formula & space group & method & result \\
\hline
Fe5PtZnNi3 & P4mm & N12 & unit cell volume (10 atoms) 116.4 Å³ \\
La3RhAg2In3 & P-62m & PET-OMAD-S (machine-learned potential) & unit cell volume (9 atoms) 217.7 Å³ \\
Bi4S3OCl4 & P3m1 & r2SCAN+rVV10 & unit cell volume 323.5 Å³; number of formula units Z 1 \\
TbZrS2 & R-3m & DFT (r2SCAN) & unit cell volume (hexagonal axes) 233.2 Å³; number of formula units Z 3 \\
CoNiTe4 & P2/m & r2SCAN+rVV10 & unit cell volume 136.4 Å³; number of formula units Z 1 \\
Sn2Ta2O7 & C2/m & DFT-LDA & unit cell volume 290.3 Å³; number of formula units Z 2 \\
GeBi6Te10 & R-3m & rev-vdW-DF2 & unit cell volume (hexagonal axes) 1725 Å³; number of formula units Z 3 \\
Ba4LaIr3O12 & C2/m & DFT (r2SCAN) & unit cell volume (Z = 2) 613.2 Å³ \\
LiFe2SbO6 & Pmn2_1 & DFT (r2SCAN) & unit cell volume 213.2 Å³; number of atoms in the cell 20; volume per atom 10.66 Å³ \\
ordered Si0.5Ge0.5 & P3m1 & PET-MAD-S 1.6 (machine-learned potential) & unit cell volume (8 atoms) 171.2 Å³ \\
Si3O4N2H2 & C2/c & r2SCAN+rVV10 & unit cell volume 472.6 Å³; number of formula units Z 4 \\
HfSe3 & P2_1/m & r2SCAN+D3(BJ) & unit cell volume 188.5 Å³; number of formula units Z 2 \\
ScPd2Zn2 & P-3m1 & DFT (r2SCAN) & unit cell volume (5 atoms) 86.92 Å³ \\
SrCaZn2O4 & P2_1/c & DFT (r2SCAN) & unit cell volume (32 atoms) 412.2 Å³ \\
TiNb3Fe4Al16 & P4/mmm & DFT (PBEsol) & unit cell volume 344.9 Å³; number of atoms in the cell 24; volume per atom 14.37 Å³ \\
Pd2AuAg2In2 & C2/m & DFT (PBEsol) & unit cell volume (Z = 2) 241.6 Å³ \\